r2SCAN meta-GGA run on TiPdSb (F-43m) finished: interband part of Im ε(ω) at a photon energy of 3 eV = 21, interband part of Im ε(ω) at a photon energy of 5 eV = 9.4